First-principles data

- FeCoSr₂O₆ (P4/mmm): r2SCAN+U unit-cell volume 113.4 Å³, number of formula units Z 1
- NbVC₂ (Fd-3m): PET-OMat-S (machine-learned potential) unit-cell volume 656.0 Å³, number of formula units Z 16
- HfBa₂O₄ (I4/mmm): HSE06 unit-cell volume 233.4 Å³, number of atoms in the cell 14, volume per atom 16.67 Å³
- Al₃Ga₃InAs₇ (R3m): r2SCAN+D4 unit-cell volume (hexagonal axes) 980.0 Å³, number of formula units Z 3
- ReMgYb₂O₆ (P2₁/c): r2SCAN unit-cell volume 228.2 Å³, number of atoms in the cell 20
- WC (F-43m): SevenNet-l3i5 (machine-learned potential) unit-cell volume 104.4 Å³, number of formula units Z 4
- PmTl₃Se₃ (P2₁/m): r2SCAN+rVV10 unit-cell volume (14 atoms) 455.0 Å³, volume per atom 32.50 Å³
- Au: LDA unit-cell volume (4 atoms) 66.18 Å³
- Ag₃Pt (Pm-3m): r2SCAN unit-cell volume 66.48 Å³, number of atoms in the cell 4, volume per atom 16.62 Å³
- rhombohedral CrCl3 (R-3): r2SCAN+rVV10 unit-cell volume (hexagonal axes, 24 atoms) 530.2 Å³, volume per atom 22.09 Å³
- InTi₃ (Pm-3m): r2SCAN unit-cell volume 74.76 Å³, number of formula units Z 1
- W₂CuNdO₈ (P-1): r2SCAN unit-cell volume (Z = 1) 163.2 Å³